First-principles data

formula  symmetry  functional  V/N [Å^3/atom]
Zr3Ru2Pt  P4/mmm  r2SCAN  17.8